Calculated properties

DFT (PBEsol) gives CdTe (+1.5% (001) biaxial strain, out-of-plane dimension fixed) an effective mass of electrons of 0.05 m_0. Experiment gives unstrained CdTe (zincblende, F-43m) an electron mass of 0.11 m_e (300 K).

GFN1-xTB (tight binding) gives AgCu$_{5}$I$_{6}$ [Pm, No. 6] (uniaxially strained by +0.75% along [010]) an effective mass of electrons of 0.19 m_0.

DFT-LDA gives GaAl$_{3}$Sb$_{2}$As$_{2}$ [P$\bar{4}$m2, No. 115] an effective mass of electrons of 0.07 m_0.

DFT (PBE) predicts that antifluorite Na$_{2}$Se has an effective mass of electrons of 0.24 m_0.

r2SCAN+rVV10 gives Ba$_{2}$PI [R$\bar{3}$m, No. 166] an effective mass of electrons of 0.47 m_0.

LDA (VWN) predicts that HfNiGe [F$\bar{4}$3m, No. 216] has an effective mass of electrons of 0.61 m_0.

TPSS gives ScInAl2O6 [P-3m1] an effective mass of electrons of 0.43 m_0.

r2SCAN+D3(BJ) predicts that Li$_{8}$Te$_{3}$S [Pm$\bar{3}$m, No. 221] has an effective mass of electrons of 0.35 m_0.

DFT (PBEsol) gives CaCSe3 [R-3c] an effective mass of electrons of 0.77 m_0.

DFT (PBEsol) gives TlYTe$_{2}$ [R$\bar{3}$m, No. 166] (in the KYTe$_{2}$ lattice) an effective mass of electrons of 0.53 m_0.

DFT (PBEsol) predicts that rock-salt CsF [Fm$\bar{3}$m, No. 225] has an effective mass of electrons of 0.40 m_0.

MS2 predicts that ScInAl$_{2}$N$_{4}$ [P4mm, No. 99] has an effective mass of electrons of 0.33 m_0.

DFT (r2SCAN) predicts that ZnTiN$_{2}$ [Pmc2$_{1}$, No. 26] has an effective mass of electrons of 1.28 m_0.

DFT (PBEsol) predicts that LaCuOS [P4/nmm, No. 129] has an effective mass of electrons of 0.61 m_0.

DFT-LDA gives BAs [P3m1] an effective mass of electrons of 0.34 m_0.